DFT results

YMn6In6 in Imm2 by r2SCAN meta-GGA → states at the Fermi level per eV per atom of its element (Y 4d) 0.62, states at the Fermi level per eV per atom of its element (Mn 3d) 0.76, states at the Fermi level per eV per atom of its element (In 5s) 0.052, states at the Fermi level per eV per atom of its element (In 5p) 0.27